First-principles data

HSEsol run on tetragonal bismuth oxychloride (P4/nmm, No. 129) finished: unit-cell volume = 110.1 Å³, number of atoms in the cell = 6
MACE-MPA-0 (machine-learned potential) run on LiBaCoH6 (F-43m, No. 216) finished: unit-cell volume (36 atoms) = 422.9 Å³
r²SCAN run on Cu4I3Cl (P-43m, No. 215) finished: volume of the unit cell = 201.6 Å³, number of atoms in the cell = 8
AM05 run on ZrHfC2 (P-6m2, No. 187) finished: unit cell volume (4 atoms) = 59.12 Å³, volume per atom = 14.78 Å³
r²SCAN run on Li4MnO3 (R-3m, No. 166) finished: unit cell volume (hexagonal axes, Z = 3) = 207.6 Å³
r2SCAN+rVV10 run on GdSbI6 (R3, No. 146) finished: unit cell volume (hexagonal axes, 24 atoms) = 1012 Å³
r2SCAN+rVV10 run on CsYInSe3 (P2_1/m, No. 11) finished: cell volume V (Z = 2) = 399.1 Å³, volume per atom = 33.26 Å³
r²SCAN run on Ta9W (R-3m, No. 166) finished: unit cell volume (hexagonal axes) = 533.7 Å³, number of formula units Z = 3
BEEF-vdW run on TiSb4 (Ibam, No. 72) finished: volume of the unit cell = 523.8 Å³, number of formula units Z = 4
PBE run on ZnIn2HfO6 (P-6m2) finished: volume of the conventional unit cell = 132.4 Å³, number of formula units Z = 1
MS1 run on GaSiSb (P-3m1, No. 164) finished: volume of the conventional unit cell = 154.7 Å³, number of formula units Z = 2
PBEsol run on Al2TaNbO8 (Imm2, No. 44) finished: cell volume (24 atoms) = 247.5 Å³